Ga<sub>4</sub>PtPdSc<sub>2</sub> (Amm2)
functional: r2SCAN
first-neighbor distance r(Pd–Ga): 2.55 Å
first-neighbor distance r(Pt–Ga): 2.56 Å
first-neighbor distance r(Sc–Pd): 2.80 Å
first-neighbor distance r(Sc–Pt): 2.80 Å

SrRbI<sub>2</sub>Cl (P4/mmm)
functional: r2SCAN+rVV10
first-neighbor distance r(Sr–Cl): 2.77 Å
first-neighbor distance r(Sr–I): 3.20 Å
first-neighbor distance r(Rb–I): 4.23 Å

C<sub>9</sub>H<sub>14</sub>N<sub>2</sub>O<sub>6</sub> (P2<sub>1</sub>)
functional: r2SCAN+rVV10
first-neighbor distance r(H–O): 0.98 Å
first-neighbor distance r(H–N): 1.02 Å
first-neighbor distance r(C–H): 1.08 Å
first-neighbor distance r(C–O): 1.22 Å
first-neighbor distance r(C–N): 1.34 Å

GaRhFe<sub>2</sub> (F-43m)
functional: r2SCAN
d<sub>NN</sub>(Fe–Fe): 2.55 Å
first-neighbor distance r(Fe–Ga): 2.55 Å
first-neighbor distance r(Fe–Rh): 2.55 Å

Sn<sub>2</sub>Rh<sub>3</sub>Zr<sub>2</sub> (R3m)
functional: r2SCAN
first-neighbor distance r(Zr–Rh): 2.72 Å
first-neighbor distance r(Rh–Sn): 2.73 Å

GaCuIrNi (Pmmm)
functional: r2SCAN
first-neighbor distance r(Ir–Ga): 2.56 Å
first-neighbor distance r(Ni–Cu): 2.56 Å

AlRu<sub>4</sub>Ti<sub>3</sub> (Pmmm)
functional: r2SCAN
first-neighbor distance r(Ti–Ru): 2.59 Å
first-neighbor distance r(Ru–Al): 2.63 Å

Ga<sub>4</sub>Pd<sub>3</sub>RhLa<sub>2</sub> (P-4m2)
functional: r2SCAN
first-neighbor distance r(Pd–Ga): 2.51 Å
first-neighbor distance r(Rh–Ga): 2.51 Å
first-neighbor distance r(La–Pd): 3.30 Å

TlFeCl3 (C2/m)
functional: r2SCAN+U+rVV10
first-neighbor distance r(Fe–Cl): 2.27 Å
first-neighbor distance r(Tl–Cl): 3.21 Å

Ga<sub>3</sub>Ni<sub>2</sub>Dy (P6/mmm)
functional: r2SCAN
first-neighbor distance r(Ni–Ga): 2.46 Å
first-neighbor distance r(Dy–Ni): 2.82 Å

LaSbO<sub>4</sub> (lanthanum orthoantimonate) (C2/c)
functional: r2SCAN
first-neighbor distance r(Sb–O): 1.92 Å
first-neighbor distance r(La–O): 2.38 Å

Pd6Cu5Ga (Cmmm)
functional: r2SCAN
first-neighbor distance r(Pd–Cu): 2.56 Å
first-neighbor distance r(Pd–Ga): 2.57 Å

SrMg11Al (C2/m)
functional: r2SCAN
first-neighbor distance r(Mg–Al): 2.93 Å
d<sub>NN</sub>(Mg–Mg): 2.93 Å
first-neighbor distance r(Sr–Mg): 3.66 Å

C14H9ClN2O2S (P-1)
functional: r2SCAN+rVV10
first-neighbor distance r(C–H): 1.08 Å
first-neighbor distance r(O–N): 1.22 Å
first-neighbor distance r(C–N): 1.30 Å
d<sub>NN</sub>(C–C): 1.38 Å
first-neighbor distance r(C–S): 1.72 Å
first-neighbor distance r(C–Cl): 1.73 Å

Cs<sub>10</sub>O<sub>3</sub>Br<sub>4</sub> (I4/mmm)
functional: r2SCAN+rVV10
first-neighbor distance r(Cs–O): 2.67 Å
first-neighbor distance r(Cs–Br): 3.73 Å

Ni5Ir4Si4 (I4/m)
functional: r2SCAN
first-neighbor distance r(Ni–Si): 2.33 Å
first-neighbor distance r(Ir–Si): 2.39 Å

RhZr<sub>2</sub>Sc (Immm)
functional: r2SCAN
first-neighbor distance r(Zr–Rh): 2.72 Å
first-neighbor distance r(Sc–Rh): 2.97 Å

InLuFr<sub>2</sub>I<sub>6</sub> (Fm-3m)
functional: r2SCAN+rVV10
first-neighbor distance r(Lu–I): 2.95 Å
first-neighbor distance r(In–I): 3.25 Å
first-neighbor distance r(Fr–I): 4.39 Å

Ga<sub>2</sub>PdSrSi (Imm2)
functional: r2SCAN
first-neighbor distance r(Pd–Si): 2.50 Å
first-neighbor distance r(Ga–Si): 2.52 Å
first-neighbor distance r(Sr–Ga): 3.25 Å

Sr6AuZn2 (C2/m)
functional: r2SCAN
d<sub>NN</sub>(Zn–Zn): 2.37 Å
first-neighbor distance r(Sr–Au): 3.20 Å
first-neighbor distance r(Sr–Zn): 3.23 Å

WLi<sub>6</sub>O<sub>6</sub> (R-3)
functional: r2SCAN
first-neighbor distance r(Li–O): 1.93 Å
first-neighbor distance r(W–O): 1.93 Å

Cu3Ag (Pmmn)
functional: r2SCAN
d<sub>NN</sub>(Cu–Cu): 2.50 Å
first-neighbor distance r(Cu–Ag): 2.68 Å

CuBiKCl<sub>5</sub> (C2/c)
functional: r2SCAN+rVV10
first-neighbor distance r(Cu–Cl): 2.29 Å
first-neighbor distance r(Bi–Cl): 2.70 Å
first-neighbor distance r(K–Cl): 3.07 Å

Y2Zn3Sn (Pmm2)
functional: r2SCAN
d<sub>NN</sub>(Zn–Zn): 2.47 Å
first-neighbor distance r(Zn–Sn): 2.66 Å
first-neighbor distance r(Y–Zn): 3.03 Å

ScNiZn5 (P4/mmm)
functional: r2SCAN
first-neighbor distance r(Ni–Zn): 2.44 Å
d<sub>NN</sub>(Zn–Zn): 2.55 Å
first-neighbor distance r(Sc–Zn): 2.80 Å

SrAlSbO5 (C2/c)
functional: r2SCAN
first-neighbor distance r(Al–O): 1.77 Å
first-neighbor distance r(Sb–O): 1.95 Å
first-neighbor distance r(Sr–O): 2.42 Å

LiRhH3 (Pm-3m)
functional: r2SCAN
first-neighbor distance r(Rh–H): 1.70 Å
first-neighbor distance r(Li–H): 2.40 Å

MnGe<sub>2</sub> (I4/mcm)
functional: r2SCAN
d<sub>NN</sub>(Mn–Mn): 2.52 Å
first-neighbor distance r(Mn–Ge): 2.60 Å

Al<sub>7</sub>Pd<sub>4</sub>Mg<sub>3</sub> (C2/m)
functional: r2SCAN
first-neighbor distance r(Pd–Al): 2.48 Å
first-neighbor distance r(Mg–Pd): 2.76 Å

CaAuBi (P63mc)
functional: r2SCAN+rVV10
first-neighbor distance r(Au–Bi): 2.88 Å
first-neighbor distance r(Ca–Au): 3.08 Å

Co<sub>2</sub>NbMg (Fm-3m)
functional: r2SCAN
first-neighbor distance r(Mg–Co): 2.63 Å
first-neighbor distance r(Nb–Co): 2.63 Å

Ga<sub>4</sub>Mg<sub>6</sub>Sr (P-6m2)
functional: r2SCAN
first-neighbor distance r(Mg–Ga): 2.72 Å
first-neighbor distance r(Sr–Mg): 3.58 Å